{"formula": "SnC", "sg": "R-3m, no. 166", "xc": "r²SCAN", "conventional cell volume (hexagonal axes, 12 atoms) [Å³]": 200.2}
{"formula": "Ag3PO4", "sg": "P-43m", "xc": "GGA-PBEsol", "unit cell volume (8 atoms) [Å³]": 111.8}
{"formula": "PtCoCa2N", "sg": "P4/mmm, no. 123", "xc": "r²SCAN", "volume of the conventional unit cell (5 atoms) [Å³]": 87.20, "volume per atom [Å³]": 17.44}
{"formula": "PdFe", "sg": "R-3m, no. 166", "xc": "r²SCAN", "conventional cell volume (hexagonal axes, Z = 3) [Å³]": 82.59}
{"formula": "Pd3NiSi8", "sg": "Pm-3m, no. 221", "xc": "MS0", "unit cell volume [Å³]": 182.1, "number of atoms in the cell": 12}
{"formula": "Ga5AlN6", "sg": "P31m", "xc": "GFN1-xTB (tight binding)", "unit cell volume (12 atoms) [Å³]": 154.2}
{"formula": "Mn2ZrO6", "sg": "P-31m, no. 162", "xc": "r²SCAN", "remark": "not the ground state", "unit cell volume (Z = 1) [Å³]": 93.14, "volume per atom [Å³]": 10.35}
{"formula": "Bi2SnTe4", "sg": "I-4m2, no. 119", "xc": "GFN1-xTB (tight binding)", "volume of the unit cell [Å³]": 424.1, "number of atoms in the cell": 14}
{"formula": "TiO2", "sg": "P4_2/nmc, no. 137", "xc": "r²SCAN", "unit-cell volume [Å³]": 59.01, "number of atoms in the cell": 6, "volume per atom [Å³]": 9.835}
{"formula": "RbGeBrI2", "sg": "Cm", "xc": "GGA-PBEsol", "unit-cell volume [Å³]": 387.9, "number of atoms in the cell": 10}
{"formula": "ordered CuIn0.5Ga0.5Se2", "sg": "I-4, no. 82", "xc": "PET-OMat-S (machine-learned potential)", "volume of the conventional unit cell (16 atoms) [Å³]": 383.4}
{"formula": "SnO2", "sg": "P4_2/nmc, no. 137", "xc": "r²SCAN", "unit cell volume [Å³]": 68.11, "number of formula units Z": 2}